Calculated properties

Within r2SCAN+U+rVV10, NaCu<sub>2</sub>ZrCl<sub>8</sub> (#2) is found to have a μ_Cu of 0.33 Bohr magnetons.

Within DFT (r2SCAN), AgCu2RuF8 (P-1) is found to have a μ_Ag of 0.05 Bohr magnetons, a μ_Cu of 0.65 Bohr magnetons and a μ_Ru of 0.80 Bohr magnetons.

AgV(SO4)2 (C2/m) was studied in r2SCAN+U, where its μ_V equals 1.58 Bohr magnetons.

NaBaCeCl<sub>6</sub> (#163) was studied in r2SCAN+U, where its μ_Ce equals 0.99 Bohr magnetons.

Within DFT (r2SCAN), Li<sub>4</sub>Ce<sub>3</sub>PaSe<sub>8</sub> (#166) is found to have a μ_Ce of 1.08 Bohr magnetons and a μ_Pa of 1.24 Bohr magnetons.

Cs<sub>2</sub>MnTaS<sub>4</sub> (#70) was studied in r2SCAN+rVV10, where its μ_Mn equals 3.67 Bohr magnetons and its μ_Ta equals -0.14 Bohr magnetons.

K<sub>3</sub>Cu<sub>2</sub>ZnF<sub>9</sub> (#164) was studied in DFT (r2SCAN), where its μ_Cu equals 0.76 Bohr magnetons.

Within DFT (r2SCAN), Mn<sub>3</sub>FeTe<sub>6</sub> (#146) is found to have a μ_Fe of -3.49 Bohr magnetons.

Cs<sub>2</sub>EuCl<sub>4</sub> (#139) was studied in r2SCAN+rVV10, where its μ_Eu equals 6.83 Bohr magnetons.

C<sub>10</sub>H<sub>12</sub>MnN<sub>2</sub>O<sub>8</sub>S<sub>2</sub> (#14) was studied in r2SCAN+rVV10, where its μ_Mn equals 4.23 Bohr magnetons.

KEuMo<sub>2</sub>O<sub>8</sub> (potassium europium double molybdate) (#2) was studied in DFT (r2SCAN), where its μ_Eu equals 5.95 Bohr magnetons.

Within DFT (r2SCAN), CaScNi<sub>10</sub> (#47) is found to have a μ_Ca of -0.05 Bohr magnetons and a μ_Sc of -0.12 Bohr magnetons.

Within DFT (r2SCAN), Y<sub>5</sub>Si<sub>2</sub>Sb (#140) is found to have a μ_Si of -0.04 Bohr magnetons and a μ_Sb of -0.05 Bohr magnetons.

Within DFT (r2SCAN), Ra<sub>2</sub>ScIrO<sub>6</sub> (#225) is found to have a μ_Ir of 0.81 Bohr magnetons and a μ_O of 0.14 Bohr magnetons.

Within DFT (r2SCAN), Ba<sub>2</sub>Sr<sub>6</sub>Ir (#225) is found to have a μ_Ba of 0.05 Bohr magnetons.

Ag2Cr3TaS8 (P2221) was studied in DFT (r2SCAN), where its μ_Ta equals 0.06 Bohr magnetons.

RbEuAsS<sub>3</sub> (#14) was studied in r2SCAN+rVV10, where its μ_Eu equals 6.82 Bohr magnetons.

RbAg<sub>2</sub>MnBr<sub>6</sub> (#1) was studied in r2SCAN+U+rVV10, where its μ_Mn equals 4.47 Bohr magnetons.

Within r2SCAN+U+rVV10, KHgMn<sub>2</sub>Cl<sub>8</sub> (#2) is found to have a μ_Mn of 4.15 Bohr magnetons.

Within r2SCAN+rVV10, MgHgUI6 (P312) is found to have a μ_U of 2.10 Bohr magnetons and a μ_I of -0.03 Bohr magnetons.

Within r2SCAN+rVV10, SnIrS<sub>4</sub> (#12) is found to have a μ_Ir of 0.09 Bohr magnetons.

Within r2SCAN+U, PuAgF6 (P-31c, No. 163) is found to have a μ_Ag of -0.12 Bohr magnetons and a μ_Pu of 2.83 Bohr magnetons.

PdGeIrO<sub>6</sub> (#163) was studied in DFT (r2SCAN), where its μ_Pd equals -0.25 Bohr magnetons, its μ_Ir equals 0.52 Bohr magnetons and its μ_O equals 0.08 Bohr magnetons.

Rb<sub>2</sub>BaAcF<sub>8</sub> (#119) was studied in DFT (r2SCAN), where its μ_F equals 0.13 Bohr magnetons.

V<sub>2</sub>FeNi<sub>5</sub> (#55) was studied in DFT (r2SCAN), where its μ_V equals 1.19 Bohr magnetons and its μ_Fe equals -2.47 Bohr magnetons.

Within r2SCAN+rVV10, Tl<sub>4</sub>Ce<sub>3</sub>YS<sub>8</sub> (#166) is found to have a μ_Ce of 0.99 Bohr magnetons.

Ce<sub>2</sub>ThN<sub>3</sub> (#164) was studied in DFT (r2SCAN), where its μ_Ce equals 0.69 Bohr magnetons.

Mn<sub>2</sub>Pd<sub>4</sub>GaSb (#166) was studied in DFT (r2SCAN), where its μ_Mn equals 4.13 Bohr magnetons and its μ_Sb equals -0.04 Bohr magnetons.

Within r2SCAN+U, RbMn<sub>3</sub>(CO<sub>3</sub>)<sub>4</sub> (#155) is found to have a μ_Mn of 4.04 Bohr magnetons.

Within DFT (r2SCAN), Zn<sub>2</sub>NiO<sub>4</sub> (#74) is found to have a μ_Ni of 0.12 Bohr magnetons.

Within DFT (r2SCAN), Sr<sub>2</sub>Rh<sub>3</sub>Pt (#166) is found to have a μ_Rh of 0.07 Bohr magnetons.

Mn<sub>3</sub>FeNi<sub>12</sub> (#123) was studied in DFT (r2SCAN), where its μ_Fe equals 3.16 Bohr magnetons.